DFT results

- Mg3Si2O5(OH)4 (P31m): r2SCAN+rVV10 one-dimensional r.m.s. amplitude of vibration of magnesium atoms at 298 K 0.081 angstrom, one-dimensional r.m.s. amplitude of vibration of hydrogen atoms at 298 K 0.165 angstrom, one-dimensional r.m.s. amplitude of vibration of silicon atoms at 298 K 0.068 angstrom, one-dimensional r.m.s. amplitude of vibration of oxygen atoms at 298 K 0.085 angstrom
- cubic PbS(111) grown on tetragonal BaSe3(100): r2SCAN+rVV10 work of separation per unit area 0.499 J/m², minimum distance across the interface d_min 2.31 angstrom, interface dipole Δ -1.23 eV
- NbAgCoNi3 (No. 160): r²SCAN ΔHf 0.0 eV/atom
- Ti2NbZn3 (P4/mmm): r²SCAN small-sphere absorption in water over the 400–700 nm range 14 μm²/μm³, small-sphere absorption in water over the 700–1350 nm range 6.1 μm²/μm³